Computed values

* FeRuPt$_{6}$ (C2/m): r2SCAN ΔE$_{hull}$ 63 meV per atom, cohesive energy per atom 5.75 eV atom⁻¹, density of states at the Fermi level 0.81 per eV per atom, unrenormalized Sommerfeld coefficient γ$_{0}$ 15.20 mJ/(mol K²), crystallographic density D$_{x}$ 18.6 g cm⁻³, formation enthalpy with spin-orbit coupling -0.104 eV atom⁻¹
* YMn2Al10 (No. 63): r2SCAN ΔE$_{hull}$ 0.0 meV per atom, cohesive energy per atom 3.87 eV atom⁻¹, density of states at the Fermi level 0.37 per eV per atom, unrenormalized Sommerfeld coefficient γ$_{0}$ 11.3 mJ/(mol K²), crystallographic density D$_{x}$ 3.72 g cm⁻³
* Ba$_{3}$LaAg$_{4}$ (P4/mmm): r2SCAN ΔE$_{hull}$ 35 meV per atom, cohesive energy per atom 2.92 eV atom⁻¹, density of states at the Fermi level 0.96 per eV per atom, unrenormalized Sommerfeld coefficient γ$_{0}$ 18.00 mJ/(mol K²), crystallographic density D$_{x}$ 6.32 g cm⁻³
* BaAg$_{2}$O$_{3}$ (Pmmn): r2SCAN ΔE$_{hull}$ 74 meV per atom, cohesive energy per atom 3.81 eV atom⁻¹, density of states at the Fermi level 0.25 per eV per atom, unrenormalized Sommerfeld coefficient γ$_{0}$ 3.54 mJ/(mol K²), crystallographic density D$_{x}$ 6.50 g cm⁻³